Simulation summary

We ran r²SCAN on Ti2PtSi2 (P4/mbm) and found that its stiffness coefficient c11 is 341 GPa, its stiffness coefficient c12 is 128 GPa, its stiffness coefficient c13 is 126 GPa, its stiffness coefficient c33 is 225 GPa, its stiffness coefficient c44 is 120 GPa and its stiffness coefficient c66 is 115 GPa.
When AgNiF5 (C2/c) is calculated with r2SCAN+U, the stiffness coefficient c11 is 126 GPa, the stiffness coefficient c12 is -8.5 GPa, the stiffness coefficient c13 is 33.2 GPa, the stiffness coefficient c22 is 126 GPa, the stiffness coefficient c23 is -8.1 GPa and the stiffness coefficient c33 is 107 GPa.
We ran r2SCAN+rVV10 on C2H10AlB5N2O10 (Pc) and found that its stiffness coefficient c44 is 16.5 GPa, its stiffness coefficient c55 is 47.6 GPa, its stiffness coefficient c66 is 17.8 GPa, its stiffness coefficient c15 is 10.8 GPa, its stiffness coefficient c25 is -4.9 GPa and its stiffness coefficient c35 is -3.6 GPa.
When Sc5CO5 (C2/m) is calculated with r²SCAN, the stiffness coefficient c44 is 101 GPa, the stiffness coefficient c55 is 112 GPa, the stiffness coefficient c66 is 116 GPa, the stiffness coefficient c15 is -5.0 GPa, the stiffness coefficient c25 is 14.1 GPa and the stiffness coefficient c35 is 10.3 GPa.
When Ba2Pd2Zn (Immm) is calculated with r²SCAN, the stiffness coefficient c11 is 81.1 GPa, the stiffness coefficient c12 is 33.5 GPa, the stiffness coefficient c13 is 33.5 GPa, the stiffness coefficient c22 is 40.3 GPa, the stiffness coefficient c23 is 27.5 GPa and the stiffness coefficient c33 is 64.0 GPa.
In experiments on GdB6 (Pm-3m), the C11 is 467 GPa (single crystal, 200 K, ultrasonic), the C12 is 51 GPa (single crystal, 200 K, ultrasonic) and the C44 is 42 GPa (single crystal, 200 K, ultrasonic). When GdB6 (Pm-3m) is calculated with r²SCAN, the stiffness coefficient c11 is 489 GPa, the stiffness coefficient c12 is 23.9 GPa and the stiffness coefficient c44 is 55.4 GPa.
When Ba2SrWO6 (Fm-3m) is calculated with r²SCAN, the stiffness coefficient c11 is 244 GPa, the stiffness coefficient c12 is 51.8 GPa and the stiffness coefficient c44 is 26.5 GPa.
When Ca2Cu2Zn3 (C2/m) is calculated with r²SCAN, the stiffness coefficient c46 is 5.3 GPa.